Ti<sub>2</sub>PbSrO<sub>6</sub> (space group Pmm2, #25) was studied in AM05+U, where its unit cell volume equals 122.7 Å³ and its number of atoms in the cell equals 10.

BiSnAg<sub>6</sub> (space group Pmm2, #25) was studied in DFT (PBE), where its unit cell volume (Z = 1) equals 162.2 Å³ and its volume per atom equals 20.27 Å³.

TaCl4 (space group C2/m) was studied in vdW-DF3-opt2, where its unit cell volume (Z = 4) equals 478.8 Å³.

Within DFT (PBEsol), PtNiNb<sub>6</sub> (space group Pm-3, #200) is found to have a unit cell volume of 131.6 Å³, a number of formula units Z of 1 and a volume per atom of 16.45 Å³.

Within DFT (PBEsol), MgSrCa<sub>2</sub> (space group Cmmm, #65) is found to have a unit cell volume of 307.0 Å³, a number of atoms in the cell of 8 and a volume per atom of 38.37 Å³.

cubic MnKCs<sub>2</sub>F<sub>6</sub> was studied in optB88-vdW, where its unit cell volume (40 atoms) equals 738.0 Å³.

LuZr4TiGe4 (space group P4/m) was studied in r2SCAN meta-GGA, where its unit cell volume equals 193.7 Å³ and its number of atoms in the cell equals 10.

Bi<sub>2</sub>Ag<sub>3</sub>K<sub>3</sub> (space group R-3m, #166) was studied in r2SCAN meta-GGA, where its unit cell volume (hexagonal axes, 24 atoms) equals 770.5 Å³ and its volume per atom equals 32.10 Å³.

PdPt<sub>2</sub>Fe<sub>2</sub>Mn (space group P4/mmm, #123) was studied in PET-OMat-S (machine-learned potential), where its unit cell volume equals 85.56 Å³, its number of formula units Z equals 1 and its volume per atom equals 14.26 Å³.

Within r2SCAN meta-GGA, TlKO<sub>2</sub> (space group R-3m, #166) is found to have a unit cell volume (hexagonal axes, Z = 3) of 188.5 Å³ and a volume per atom of 15.71 Å³.

CoPtPd2 (space group Pmmm) was studied in HSEsol, where its unit cell volume (Z = 1) equals 56.57 Å³.

Within PW91, Rh (metallic rhodium) is found to have a unit cell volume of 56.57 Å³, a number of atoms in the cell of 4 and a volume per atom of 14.14 Å³.

Within HSE06 hybrid DFT, Al<sub>3</sub>Se<sub>3</sub>S (space group R-3m, #166) is found to have a unit cell volume (hexagonal axes, Z = 6) of 859.6 Å³.

Within MACE-MPA-0 (machine-learned potential), Hf2Ti2NbN5 (space group Imm2) is found to have a unit cell volume (20 atoms) of 215.9 Å³ and a volume per atom of 10.80 Å³.

Within r2SCAN meta-GGA, Be<sub>2</sub>VMg (space group Pmm2, #25) is found to have a unit cell volume (16 atoms) of 219.0 Å³.

Within rMS-RPBEl, L12 Ir<sub>3</sub>Hf is found to have a unit cell volume (4 atoms) of 60.30 Å³.